We ran DFT (PBEsol) on La4YSn3 (space group #140) and found that its unit cell volume is 961.3 Å³ and its number of formula units Z is 4. When cesium tin bromide (CsSnBr3) (space group #140) is calculated with DFT (r2SCAN), the unit cell volume is 783.8 Å³ and the number of atoms in the cell is 20. When Al3BNAs3 (space group Cm) is calculated with DFT (PBEsol), the unit cell volume (Z = 2) is 274.9 Å³ and the volume per atom is 17.18 Å³. When PbBi2ZrO6 (space group #146) is calculated with DFT (r2SCAN), the unit cell volume (hexagonal axes) is 475.4 Å³ and the number of formula units Z is 3. We ran DFT (r2SCAN) on Ba8RhPdAu2 (space group #10) and found that its unit cell volume (12 atoms) is 550.4 Å³. We ran DFT (r2SCAN) on Ta3Ir4Cu (space group #47) and found that its unit cell volume is 121.3 Å³ and its number of atoms in the cell is 8. We ran GFN1-xTB (tight binding) on Ga2Al2BP5 (space group #160) and found that its unit cell volume (hexagonal axes) is 599.0 Å³, its number of formula units Z is 3 and its volume per atom is 19.97 Å³. We ran PET-OMAD-S (machine-learned potential) on aluminum niobate (AlNbO4) (space group #13) and found that its unit cell volume (Z = 2) is 120.4 Å³ and its volume per atom is 10.03 Å³. We ran GFN1-xTB (tight binding) on Ga5N4As (space group R3m) and found that its unit cell volume (hexagonal axes) is 450.6 Å³ and its number of atoms in the cell is 30. We ran DFT (r2SCAN) on YbTiWO6 (space group #99) and found that its unit cell volume (Z = 1) is 114.2 Å³. When stillwellite-type BaBAsO5 is calculated with DFT (r2SCAN), the unit cell volume (24 atoms) is 330.5 Å³. We ran MACE-MPA-0 (machine-learned potential) on Zr3N4 (space group Fd-3m) and found that its unit cell volume (56 atoms) is 772.7 Å³. We ran DFT (r2SCAN) on KSnI3 (space group Pnma) and found that its unit cell volume is 856.0 Å³ and its number of atoms in the cell is 20. We ran DFT (PBEsol) on Co2ZrIn (space group Fm-3m) and found that its unit cell volume (Z = 4) is 236.8 Å³. We ran DFT (r2SCAN) on Al4ZrN5 (space group #160) and found that its unit cell volume (hexagonal axes) is 652.2 Å³ and its number of atoms in the cell is 60. When BaPb2V6O18 (space group C2) is calculated with DFT (r2SCAN), the unit cell volume is 815.9 Å³ and the number of atoms in the cell is 54. When CsTcH8 (space group #10) is calculated with DFT (r2SCAN), the unit cell volume (20 atoms) is 246.0 Å³. When enargite-type copper thiophosphate is calculated with B3LYP, the unit cell volume is 297.3 Å³ and the number of formula units Z is 2. When AgSi3As5 (space group #11) is calculated with r2SCAN+rVV10, the unit cell volume is 391.5 Å³, the number of formula units Z is 2 and the volume per atom is 21.75 Å³. When MgBeCu2F8 (space group #2) is calculated with hybrid DFT (HSE06), the unit cell volume (12 atoms) is 125.8 Å³ and the volume per atom is 10.49 Å³. When HfTi2C2 (space group #156) is calculated with PET-OMat-S (machine-learned potential), the unit cell volume is 134.3 Å³ and the number of formula units Z is 2. When Rh2SiAs (space group #26) is calculated with hybrid DFT (HSE06), the unit cell volume (8 atoms) is 115.6 Å³. We ran r2SCAN+U on FeTiTaO6 (space group P42nm) and found that its unit cell volume (Z = 2) is 196.2 Å³. We ran PET-OMAD-S (machine-learned potential) on Li2HgSiSe4 (space group #31) and found that its unit cell volume (16 atoms) is 378.8 Å³.